Task: estimate the DFT-r2SCAN result for La3Cr2C6 (space group P63/m).
Answer: lanthanum electric field gradient (Vzz) 4.95 ×10²¹ V/m², EFG asymmetry (La) 0.44, La NQCC (absolute value) 24.7 MHz and highest ν_NQR(La) 5.18 MHz

Task: estimate the HSE06+D3(BJ) result for alpha-krypton difluoride.
Answer: computed energy band gap 5.0 eV